Calculated properties

Ge4SeS3 (Pm), Pm ordering, 50% unlike pairs
functional: hybrid DFT (HSE06)
theoretical band-gap energy: 1.0 eV

TlIn11Hf2(BO3)14 (R-3)
functional: DFT (r2SCAN)
theoretical band-gap energy: 3.0 eV

In2TeS5 (P1)
functional: r2SCAN+rVV10
theoretical band-gap energy: 2.0 eV

BaBr2·H2O (Pnma)
functional: hybrid DFT (HSE06)
theoretical band-gap energy: 5.7 eV

CdAl2Br8 (C2/m)
functional: hybrid DFT (HSE06)
theoretical band-gap energy: 4.3 eV

HgTe4 (P3121)
functional: hybrid DFT (HSE06)
theoretical band-gap energy: 1.2 eV

Sc4BiSb3 (I4/mmm)
functional: hybrid DFT (HSE06)
theoretical band-gap energy: 0.0 eV

B3N3H3Br3 (Pnma)
functional: hybrid DFT (HSE06)
theoretical band-gap energy: 6.2 eV

Hf2ZrScNb4 (Cmm2), superlattice with 2/2 periodicity
functional: DFT-PBEsol
theoretical band-gap energy: 0.0 eV

Ho4OsBr4 (C2/c)
functional: hybrid DFT (HSE06)
remark: 4f levels left out
theoretical band-gap energy: 1.3 eV

Al4P2AsSb (Amm2), +1.5% biaxial strain in the (001) plane, other dimensions held
functional: DFT-PBEsol
theoretical band-gap energy: 0.5 eV

K2Ga2As3 (P21/c), +2.25% strain along the [100] axis, no transverse cell relaxation
functional: hybrid DFT (HSE06)
theoretical band-gap energy: 1.7 eV

Ca3RhBi3 (Pmn21)
functional: r2SCAN+rVV10
theoretical band-gap energy: 0.0 eV

TiPtPd2 (P4/mmm)
functional: DFT (LDA)
theoretical band-gap energy: 0.0 eV

Na3YSb2Te6 (C2/m)
functional: r2SCAN+rVV10
theoretical band-gap energy: 1.5 eV

NbO(PO4) (P4/n)
functional: hybrid DFT (HSE06)
theoretical band-gap energy: 5.0 eV

KLaSiO4 (Pnma)
functional: hybrid DFT (HSE06)
theoretical band-gap energy: 6.5 eV

MnGaB (Cmmm), (110) surface, 11.1 Å film
functional: hybrid DFT (HSE06)
theoretical band-gap energy: 0.0 eV

NbSe2Cl2 (P-1), 2D form, number of layers: 1
functional: HSE06+D3
theoretical band-gap energy: 2.2 eV

LaNi2Sn2 (P21/m)
functional: DFT (r2SCAN)
theoretical band-gap energy: 0.0 eV

TaWO4, (100) film, about 8 Å thick ({001} on the underlying tetragonal axes)
functional: DFT (r2SCAN)
theoretical band-gap energy: 0.0 eV

Ca3WN3 (P63/m)
functional: hybrid DFT (HSE06)
theoretical band-gap energy: 0.0 eV

Nb2W3Ni (C2), 8 GPa
functional: hybrid DFT (HSE06)
theoretical band-gap energy: 0.0 eV

Bi2Po3 (C2/m)
functional: r2SCAN+D4
remark: without spin-orbit coupling
theoretical band-gap energy: 0.4 eV